crystal  symmetry  method  remark  piezoelectric strain coefficient (d11) [pC/N]  piezoelectric strain coefficient (d12) [pC/N]  piezoelectric strain coefficient (d13) [pC/N]  piezoelectric strain coefficient (d14) [pC/N]  piezoelectric strain coefficient (d15) [pC/N]  piezoelectric strain coefficient (d16) [pC/N]
CaCo3(CO3)4  P1  r2SCAN+U and HSE06  signs depend on the cell's orientation  -0.6  -2.0  2.2  -2.3  8.6  -9.0